Calculated properties

Formula, Space group, Method, Remark, Total magnetic moment [μB/formula unit]
Cu3SnO4, "P1, no. 1", r²SCAN+rVV10, -, 0.00
SrSmIr, "Pbcm, no. 57", DFT-r2SCAN, 4f moments left out, 0.00
VNbS2Se2, P-3m1, DFT-r2SCAN, another spin order may be lower, 1.21
Ni3WO6, "R3, no. 146", PBE+U, other calculations of this phase find no net moment, 2.0
Li2PdH3, "Pmma, no. 51", DFT-r2SCAN, -, 0.00
Ni12Pt2Si7, "P-6, no. 174", DFT-PBEsol, -, 0.00
HgSbP, "P3m1, no. 156", r²SCAN+rVV10, -, 0.00
Ba2AgTaO5, "Cmmm, no. 65", DFT-r2SCAN, -, 0.00
BeF2, P61, DFT-r2SCAN, -, 0.00
TiVO4, P212121, HSE12s, -, 1.00
Ag2HgSiS4, Pna21, DFT-r2SCAN, -, 0.00
Li2Rh4Bi3, "P6_3/mcm, no. 193", r²SCAN+rVV10, -, 0.53
Ni3Ga, Pm-3m, PBEsol+SOC, -, 0.74
Ca2FeReO6, "P2_1/c, no. 14", DFT-PBE, -, 3.0
Ag2AuSn5P6, "Cm, no. 8", DFT-r2SCAN, -, 0.00
Bi2In4S9, P21/m, HSE06+D3, -, 0.00